First-principles data

- ThMn<sub>12</sub> (I-4m2): DFT (r2SCAN) average QTAIM charge of Th 1.47 e, average QTAIM charge of Mn -0.12 e